Computed values

Within HSE, Cd$_{3}$Zn$_{2}$S$_{5}$ (C2, #5) is found to have a unit-cell volume of 461.9 Å³ and a number of atoms in the cell of 20.
Within HSE, WCl$_{6}$ (R-3, #148) is found to have a unit-cell volume (hexagonal axes) of 735.6 Å³, a number of atoms in the cell of 21 and a volume per atom of 35.03 Å³.
Ta$_{5}$W (P2/m, #10) was studied in HSEsol+SOC, where its unit-cell volume (Z = 1) equals 103.8 Å³ and its volume per atom equals 17.30 Å³.
GaB3Sb3As (Pmm2) was studied in r²SCAN, where its unit-cell volume (Z = 1) equals 154.0 Å³.
B$_{5}$C$_{3}$N$_{4}$ (R-3m, #166) was studied in r²SCAN, where its unit-cell volume (hexagonal axes) equals 692.6 Å³ and its number of formula units Z equals 6.
Within r²SCAN, MgAu$_{2}$SiSe$_{4}$ (I-42m, #121) is found to have a unit-cell volume (16 atoms) of 396.4 Å³.
Cd$_{5}$Hg$_{2}$S$_{6}$Se (Imm2, #44) was studied in r²SCAN, where its unit-cell volume (28 atoms) equals 729.2 Å³ and its volume per atom equals 26.04 Å³.
Cd$_{2}$SnS$_{2}$Te (P3m1, #156) was studied in PET-OMAD-S (machine-learned potential), where its unit-cell volume (6 atoms) equals 182.7 Å³.
Within GGA-PBEsol, Ge2SiN4 (R3m) is found to have a unit-cell volume (hexagonal axes, 42 atoms) of 397.1 Å³.
Within PET-OMat-S (machine-learned potential), Co$_{2}$AlFe (P4/mmm, #123) is found to have a unit-cell volume of 46.20 Å³ and a number of formula units Z of 1.
TbMg (Fd-3m, #227) was studied in r²SCAN, where its unit-cell volume (Z = 8) equals 442.2 Å³.
AlN was studied in GGA-PBEsol, where its unit-cell volume (Z = 2) equals 41.84 Å³.
TiV$_{4}$Mo$_{3}$ (P4/mmm, #123) was studied in r²SCAN, where its unit-cell volume equals 115.5 Å³ and its number of formula units Z equals 1.
Within r²SCAN, BaSrMg$_{6}$ (Amm2, #38) is found to have a unit-cell volume of 513.0 Å³ and a number of formula units Z of 2.
Within r²SCAN, Ta$_{2}$O$_{5}$ (Cmmm, #65) is found to have a unit-cell volume (14 atoms) of 194.0 Å³ and a volume per atom of 13.86 Å³.
CoGe$_{7}$ (P-3m1, #164) was studied in r²SCAN, where its unit-cell volume equals 1573 Å³, its number of atoms in the cell equals 80 and its volume per atom equals 19.66 Å³.